Calculated properties

Within r2SCAN+rVV10, P-3m1 SrMg2Bi2(0001) on R-3m Bi2Te2S(0001) is found to have a W_sep of 0.375 J/m^2 and a minimum distance across the interface d_min of 3.08 Å.

Within r2SCAN+rVV10, NbAs (103) (I41md)/ZnS (110) (F-43m), lattice match 2 (remark: this method failed a lab check: work of separation) is found to have a W_sep of 0.601 J/m^2.

CoSi (100) (P213)/Rh2P (100) (Fm-3m) was studied in r2SCAN+rVV10, where its W_sep equals 4.29 J/m^2, its minimum distance across the interface d_min equals 2.25 Å and its contact potential difference equals -0.03 eV.

Within r2SCAN+rVV10, I41/amd Mo2N(101) on Fm-3m Mg2Ge(110) (remark: this method failed a lab check: work of separation) is found to have a W_sep of 3.03 J/m^2.